## Co3DyB2 (space group P6/mmm, No. 191)
GGA-PBE results
cell volume: 65.16 Å³
number of formula units Z: 1

## Zr3Hf2TiPd6 (space group Cmmm)
GGA-PBEsol results
cell volume: 420.4 Å³
number of atoms in the cell: 24

## InCdBi (space group Pnma)
r²SCAN results
cell volume (12 atoms): 333.5 Å³

## Mg2Ca (space group P63/mmc, No. 194)
r2SCAN+D3 results
cell volume: 331.3 Å³
number of formula units Z: 4
volume per atom: 27.61 Å³

## Hf2Sb3Te (space group Pnnm, No. 58)
r2SCAN+rVV10 results
cell volume (Z = 4): 582.2 Å³

## OsTiScO6 (space group P42nm, No. 102)
r2SCAN+U results
cell volume (18 atoms): 200.2 Å³
volume per atom: 11.12 Å³

## EuBr2F (space group P63/mmc, No. 194)
r2SCAN+rVV10 results
cell volume: 196.0 Å³
number of formula units Z: 2
volume per atom: 24.50 Å³

## Hf4Mn2Fe3Co3 (space group P-1)
MACE-MPA-0 (machine-learned potential) results
cell volume (Z = 1): 168.4 Å³

## Ag4Zr4Si5Ge3 (space group I-42m, No. 121)
GGA-PBEsol results
cell volume (32 atoms): 542.3 Å³

## SnTiHfS6 (space group Cm, No. 8)
PET-OMat-S+D3(BJ) (machine-learned potential) results
cell volume (Z = 2): 376.6 Å³

## NaCl-type cadmium monosulfide
r²SCAN results
cell volume: 162.7 Å³
number of atoms in the cell: 8

## SnGaTe2 (space group P4/mmm, No. 123)
vdW-DF-cx results
cell volume (Z = 1): 117.5 Å³

## Lu2HgS4 (space group P2/c)
r2SCAN+rVV10 results
cell volume: 347.1 Å³
number of atoms in the cell: 14
volume per atom: 24.79 Å³

## Mn2Ti7 (space group C2/m, No. 12)
r²SCAN results
cell volume: 277.2 Å³
number of atoms in the cell: 18
volume per atom: 15.40 Å³

## Sc2Sb2Se3Te3 (space group Pm)
rev-vdW-DF2 results
cell volume: 282.2 Å³
number of formula units Z: 1

## cadmium(II) telluride (CdTe)
r²SCAN results
cell volume: 281.5 Å³
number of formula units Z: 4

## BiSbS3 (space group R3m)
PBE+D3(BJ) results
cell volume (hexagonal axes, Z = 3): 368.0 Å³

## CaSr3S2O2 (space group Cmmm, No. 65)
AM05 results
cell volume: 349.6 Å³
number of formula units Z: 2

## BiRb2CsF6 (space group R3, No. 146)
GGA-PBEsol results
cell volume (hexagonal axes, Z = 3): 685.1 Å³
volume per atom: 22.84 Å³

## C16H20N10O4S2Zn (space group P-1, No. 2)
r2SCAN+rVV10 results
cell volume (53 atoms): 528.4 Å³
volume per atom: 9.970 Å³

## Sn2HfSSe5 (space group P3m1, No. 156)
rev-vdW-DF2 results
cell volume (9 atoms): 229.1 Å³

## Au4HfSc (space group C2/m, No. 12)
GGA-PBEsol results
cell volume (12 atoms): 216.0 Å³

## Rb2TeCl3Br3 (space group R3m)
GGA-PBEsol results
cell volume (hexagonal axes): 861.4 Å³
number of atoms in the cell: 27

## Ag2MgSrBa2 (space group I4/mmm, No. 139)
r²SCAN results
cell volume (24 atoms): 836.6 Å³

## InAgYSr (space group F-43m, No. 216)
r²SCAN results
cell volume: 449.0 Å³
number of formula units Z: 4

## MgLi2PH (space group P4/mbm, No. 127)
r2SCAN+rVV10 results
cell volume: 123.5 Å³
number of formula units Z: 2

## IrPdTe3 (space group Cmc21, No. 36)
r²SCAN results
cell volume: 469.2 Å³
number of atoms in the cell: 20

## V9Mo (space group C2/m)
r²SCAN results
cell volume (Z = 2): 270.3 Å³

## C2H6Cd (space group P21/c, No. 14)
r2SCAN+D3(BJ) results
cell volume (36 atoms): 359.5 Å³

## TlHf2C MAX phase
PET-OMat-S (machine-learned potential) results
cell volume: 143.9 Å³
number of atoms in the cell: 8

## LaH2Cl (space group R-3m, No. 166)
PET-OMAD-S+D3(BJ) (machine-learned potential) results
cell volume (hexagonal axes, Z = 6): 389.1 Å³

## Ta3Co8Al (space group C2/m)
GGA-PBEsol results
cell volume: 286.3 Å³
number of formula units Z: 2
volume per atom: 11.93 Å³